With HSE06, we obtain for Sr5Nb4O15 (P-3c1, #165) a magnetic moment per formula unit of 0.00 μB.
Calculations on Mn6Zn7 (R-3m) with HSE06 (remark: not the ground state) yield a net magnetisation per formula unit of 25.41 μ_B.
With PBE, we obtain for La2FeAlO6 (P4/mmm, #123) (remark: doubtful; another spin order may be lower) a total spin moment per formula unit of 2.46 μB.
With PBE+U, we obtain for Eu6Zn23Si (Fm-3m, #225) a magnetic moment of 0.00 μB per formula unit.
With rMS-RPBEl, we obtain for ZrTaFe2Ir2Ga2 (P-4m2, #115) (remark: another spin order may be lower) a magnetic moment of 1.01 μB per formula unit.
With EV93, we obtain for YMo2W2Cu3O12 (C2/m, #12) (remark: another spin order may be lower) a magnetic moment of 4.28 μB per formula unit.
With r²SCAN+rVV10, we obtain for Y5GeTe4 (I4/m) a magnetic moment of 0.00 μB per formula unit.
With r²SCAN, we obtain for MgNiAl2 (Fm-3m) a total spin moment of 0.00 μB/formula unit.
Calculations on half-Heusler ScPdBi (F-43m) with r²SCAN yield a magnetic moment of 0.00 μB per formula unit.
Calculations on Rb2BaHgF6 (P2_1, #4) with r²SCAN yield a total spin moment of 0.00 μB per formula unit.
Calculations on KCo3Al8O17 (R3m) with PBE+U yield a total magnetization of 0.00 μB per formula unit.
With r²SCAN, we obtain for TiWB2 (Amm2, #38) a magnetic moment of 0.00 μB/formula unit.
With LDA, we obtain for Co4GaAlSn2 (Pmmm) (remark: another spin order may be lower) a net magnetic moment of 2.53 μB/formula unit.
With r²SCAN, we obtain for Re2C (P6_3/mmc, #194) a total spin moment of 0.00 μB per formula unit.
With r²SCAN, we obtain for Co3Ir3Al2 (P4/mmm, #123) a magnetic moment per formula unit of 6.77 μB.
Calculations on Sr2PbPuO6 (P2_1/c, #14) with r²SCAN+U yield a magnetic moment per formula unit of 0.00 μB.